DFT results

1. tungsten substitution for titanium at the Ti₅Si₃(0001)/Si(111) interface, 1.95×10¹⁴ cm⁻²: HSE06 (remark: the contact is strongly strained; an idealized interface; the same calculation in r2SCAN failed its lab check) segregation energy E_seg from the Ti₅Si₃ interior 0.13 eV
2. Fe3Co2 (P4/mmm): r²SCAN imaginary part of the interband dielectric function at 0.5 eV 30, imaginary part of the interband dielectric function at 0.75 eV 26, imaginary part of the interband dielectric function at 1 eV 19, imaginary part of the interband dielectric function at 1.25 eV 18, imaginary part of the interband dielectric function at 1.5 eV 22, imaginary part of the interband dielectric function at 2 eV 18
3. CaSr₂ (Cm, no. 8): r²SCAN cohesive energy Ec 1.86 eV per atom, density ρ 2.28 g cm⁻³
4. AcOF (F4̄3m, no. 216), temperature: 300: HSE06 largest principal value of the lattice thermal conductivity tensor at room temperature (HSE06, phonon BTE) 9.97 W/(m·K), average lattice thermal conductivity without isotope scattering at room temperature from the Boltzmann transport equation using HSE06 9.97 W/(m·K), relative weight of the four-phonon channel in the scattering of phonons that carry heat, from HSE06-based Boltzmann transport at room temperature 6.2 %, phonon mean free path at which the normalized cumulative κL reaches 0.5 (BTE with HSE06, T = 300 K) 41.8 nm, a-axis lattice thermal conductivity at room temperature (BTE, HSE06) 9.97 W/(m·K), κL along b at room temperature (BTE, HSE06) 9.97 W/(m·K)
5. 4H silicon carbide (101̄0)/rhombohedral KLaTe₂(101̄4): r²SCAN+rVV10 work of separation 1.09 J/m², d_min (film–substrate) 2.59 Å, dipole potential step across the interface 0.608 eV
6. ordered Mg₀.₅Zn₀.₅O (P3m1, no. 156), electron trapped by its own lattice distortion: r²SCAN (remark: no self-trapped carrier was found) trapping energy E_trap 0.00 eV
7. alpha-Al₂O₃, H-Ga pair (Hᵢ–Ga_Al): PBE0 (remark: some electrons of Ga_Al–H_i(-2) may be the host's own; Ga_Al–H_i(-3) has rearranged away from the named sites; some electrons of Ga_Al–H_i(-3) may be the host's own) charge-state transition level (-2/-3) referenced to the VBM 8.33 eV
8. ordered Sr₀.₅Ca₀.₅Al₂ (F4̄3m, no. 216): isotropic Eliashberg theory in r²SCAN Tc (isotropic Migdal–Eliashberg) 0.4 K
9. Pd₆Ca₂BAs (Pmmn, no. 59): r²SCAN plasma frequency 3.06 eV, √⟨v_F²⟩ 4.26 ×10⁵ m/s, ρλ 24.0 ×10⁻¹⁶ Ω m², lowest Drude plasma frequency 2.52 eV, maximum plasma energy ħω_p 3.58 eV, electrical resistivity times electron mean free path (ρ·λ) for transport along the best axis 18.2 ×10⁻¹⁶ Ω m²
10. Hf₄N₃ (C2/m, no. 12): r²SCAN net magnetic moment μ 0.0 Bohr magnetons per atom
11. Au₂SrP₄ (Fddd, no. 70): r²SCAN net magnetic moment μ 0.0 Bohr magnetons per atom
12. ZrTi2SnSe8 (C2/m): r²SCAN+D3(BJ) density of states within about 0.4 eV of the Fermi energy 0.202 states/eV per atom
13. InGaZnO4 (P2/m), As migration by the interstitial mechanism, ordered crystalline, charge +3: HSE06 migration barrier height along [0 1 0] 1.45 eV
14. PaLiBr₅ (C2/c, no. 15): r²SCAN+rVV10 dNN(Li–Br) 2.52 Å, dNN(Pa–Br) 2.76 Å
15. Ti5Bi2 (C2/m): r²SCAN G-modulus 58.9 GPa, Young's modulus (Y) 149 GPa, Poisson coefficient 0.27, density ρ 8.19 g cm⁻³, modulus of hydrostatic compression 106 GPa, elastic anisotropy (universal index) 0.42
16. Bi₃LuO₆ (R3̄, no. 148), holes in the valence band: r²SCAN with spin–orbit coupling thermopower S with 1e+18 carriers/cm³ at room temperature 666 uV/K, thermopower S with 1e+19 carriers/cm³ at room temperature 468 uV/K, thermopower S with 1e+20 carriers/cm³ at room temperature 273 uV/K, thermopower S with 1e+21 carriers/cm³ at room temperature 93 uV/K
17. C₂H₆KN₄O₄P (Fdd2, no. 43), (010) face, outermost layer H (out of NH), subsurface NH (out of NH₂), CO, O, H (out of NH₂), NH, KP, N (out of NH) and NH₂: r²SCAN+rVV10 out-of-plane displacement of outer hydrogen atoms (positive away from the slab centre) 0.01 Å
18. Rh₃ReW₂ (P2/m, no. 10): r²SCAN average vacancy-set energy 2.88 eV
19. Hg₂PdCs₂H₄ (I4/mmm, no. 139): r²SCAN main component Vzz of the EFG tensor at Cs 2.55 ×10²¹ V/m², cesium electric field gradient (EFG) asymmetry parameter 0.00, size of the Cs NMR quadrupolar coupling CQ 0.211 MHz, Cs NQR frequency ν_NQR (highest line) 0.045 MHz, main component Vzz of the EFG tensor at H 0.95 ×10²¹ V/m², hydrogen electric field gradient (EFG) asymmetry parameter 0.02
20. PtHg₂K₃O₆ (C2/m, no. 12): r²SCAN saturation magnetisation μ_0M_s 0.065 T, electron spin polarisation at εF -98 %
21. Rb2Rh2NpS6 (C2/m): HSE06 computed smallest direct band-gap energy Eg,dir 2.25 eV
22. PbW₃ (Pm3̄n, no. 223): r²SCAN (remark: doubtful: two programs disagree under PBEsol) optical constant k at λ = 589 nm 3.107
23. RbPbCrF6 (P3): r²SCAN+U net magnetic moment μ 0.3 Bohr magnetons per atom
24. ZnSrBaTeO₆ (F4̄3m, no. 216): r²SCAN heat of formation -2.2 eV per atom